Computed values

r²SCAN+rVV10 predicts that Pb31MoSe32 (space group I4/mmm, #139) has a cell volume V (128 atoms) of 3670 Å³.
PET-OMat-S (machine-learned potential) gives NbTaCSi (space group R3m) a cell volume V (hexagonal axes, Z = 3) of 171.2 Å³.
r2SCAN predicts that Sr2Ni4InGe3 (space group P-4m2) has a cell volume V (10 atoms) of 180.3 Å³ and a volume per atom of 18.03 Å³.
r²SCAN+rVV10 gives NaBa3In (space group Cmcm, #63) a cell volume V (Z = 4) of 918.6 Å³ and a volume per atom of 45.93 Å³.
PBEsol gives Fe2CoPd (space group C2/m, #12) a cell volume V (8 atoms) of 96.67 Å³.
r2SCAN predicts that Pd4P (space group Pm, #6) has a cell volume V (15 atoms) of 222.4 Å³.
r²SCAN+D3(BJ) gives IrSnSe4 (space group C2/m, #12) a cell volume V of 277.4 Å³, a number of atoms in the cell of 12 and a volume per atom of 23.12 Å³.
SevenNet-l3i5 (machine-learned potential) predicts that ReAgF6 (space group R-3, #148) has a cell volume V (hexagonal axes, 24 atoms) of 420.5 Å³.
PBE predicts that Nb2SiC (space group P4/mmm) has a cell volume V (Z = 1) of 56.79 Å³.
PBEsol predicts that α-RuP4 (space group P2_1/c, #14) has a cell volume V (Z = 2) of 151.8 Å³.
PET-MAD-S 1.6 (machine-learned potential) predicts that La3Sn (space group Pm-3m, #221) has a cell volume V (Z = 1) of 129.3 Å³.
MACE-MPA-0 (machine-learned potential) gives AlCo2Cu4 (space group P1, #1) a cell volume V of 82.44 Å³ and a number of atoms in the cell of 7.
r2SCAN gives TcPd2PtO6 (space group Cmmm, #65) a cell volume V of 224.2 Å³ and a number of atoms in the cell of 20.
PBEsol gives In2ScAg3 (space group P4/mmm, #123) a cell volume V of 117.8 Å³ and a number of formula units Z of 1.
PBEsol predicts that HgInO2 (space group P6_3/mmc, #194) has a cell volume V (8 atoms) of 126.7 Å³ and a volume per atom of 15.83 Å³.
TM gives Ti4GaO2S (space group P-6m2) a cell volume V of 99.07 Å³ and a number of atoms in the cell of 8.
r²SCAN+D3(BJ) gives PtBr3I (space group C2/m, #12) a cell volume V of 565.2 Å³ and a number of formula units Z of 4.
r2SCAN gives WReOsB (space group Cmc2_1, #36) a cell volume V (Z = 4) of 199.4 Å³ and a volume per atom of 12.46 Å³.
PBEsol predicts that Mg3Hg2ZnS6 (space group P3m1, #156) has a cell volume V of 275.0 Å³ and a number of atoms in the cell of 12.
PBEsol gives Fe6PdPt3Ni4 (space group P1) a cell volume V (14 atoms) of 171.6 Å³.
PBEsol gives RbBeBr2Cl (space group Cmc2_1, #36) a cell volume V (Z = 4) of 606.1 Å³.
PBE gives TaOs2 (space group Fd-3m, #227) a cell volume V (24 atoms) of 385.7 Å³ and a volume per atom of 16.07 Å³.
PET-OMAD-S (machine-learned potential) gives In4GaSb4P (space group Imm2, #44) a cell volume V (20 atoms) of 624.7 Å³.
PBEsol gives Hf2ZrCN2 (space group Pm, #6) a cell volume V of 141.5 Å³, a number of formula units Z of 2 and a volume per atom of 11.79 Å³.